Computed values

r2SCAN+D3(BJ) predicts that IrZnF₆ (space group R3̄) has a unit-cell volume (hexagonal axes) of 292.5 Å³ and a number of formula units Z of 3. LDA gives β-Ga₂O₃ (space group C2/m) a unit-cell volume (Z = 4) of 212.0 Å³. r2SCAN gives Hg₃STe₂ (space group Imm2) (remark: doubtful) a unit-cell volume of 386.4 Å³ and a number of atoms in the cell of 12. MACE-MPA-0 (machine-learned potential) predicts that Sc4Al3Cu (space group Im-3m) has a unit-cell volume of 302.7 Å³ and a number of atoms in the cell of 16. PBE gives L12 La3In (space group Pm-3m) a unit-cell volume of 131.0 Å³ and a number of atoms in the cell of 4. r2SCAN+rVV10 predicts that Ni₄La₃I (space group P6̄m2) has a unit-cell volume of 184.6 Å³ and a number of formula units Z of 1. r2SCAN gives Ga₈Ir₄Mg₃ (space group Pm3̄m) a unit-cell volume of 230.9 Å³ and a number of formula units Z of 1. AM05 predicts that CdCaSr (space group P4/nmm) has a unit-cell volume of 219.1 Å³ and a number of atoms in the cell of 6. MS2 gives cubic perovskite CoRbF₃ a unit-cell volume of 69.80 Å³ and a number of formula units Z of 1. r2SCAN gives Ni₃Zn₂SbO₈ (space group R3̄m) a unit-cell volume (hexagonal axes) of 447.3 Å³ and a number of atoms in the cell of 42. r2SCAN+rVV10 predicts that TaAg₃S₄ (space group Pnma) has a unit-cell volume of 712.0 Å³, a number of atoms in the cell of 32 and a volume per atom of 22.25 Å³. HSEsol+SOC predicts that NiPd3Cu2Sn2 (space group Pmmm) has a unit-cell volume of 230.4 Å³ and a number of formula units Z of 2. r2SCAN predicts that Bi₂Ge₃Se₆ (space group R3m) has a unit-cell volume (hexagonal axes, Z = 3) of 879.1 Å³. r2SCAN predicts that OsFeTiSi (space group F4̄3m) has a unit-cell volume (Z = 4) of 200.6 Å³. optB86b-vdW predicts that Sc₂Sb (space group P4/nmm) has a unit-cell volume of 136.9 Å³ and a number of formula units Z of 2. r2SCAN predicts that FeSc₃₅Sb₁₈P₁₈ (space group P3m1) has a unit-cell volume (Z = 1) of 1575 Å³. PBE gives SnS (space group I4₁md) a unit-cell volume (8 atoms) of 205.9 Å³. r2SCAN gives ZrCu₂Se₃ (space group C2/m) a unit-cell volume (24 atoms) of 509.5 Å³. HSE06 gives cubic WSrO₃ a unit-cell volume (Z = 1) of 62.41 Å³. r2SCAN+U+rVV10 gives MoHC2O3Cl6 (space group P-1) a unit-cell volume (Z = 2) of 504.9 Å³. r2SCAN predicts that Bi₂SrO₆ (space group P3̄1m) has a unit-cell volume of 144.4 Å³ and a number of atoms in the cell of 9. MACE-MPA-0 (machine-learned potential) gives SnInMg₆ (space group P6̄m2) a unit-cell volume of 182.0 Å³ and a number of formula units Z of 1. r2SCAN+rVV10 predicts that Ta₆Ca₃O₁₁ (space group P3̄m1) has a unit-cell volume (Z = 1) of 261.0 Å³. EAM (force field) predicts that hcp Au (space group P63/mmc) has a unit-cell volume (2 atoms) of 34.06 Å³.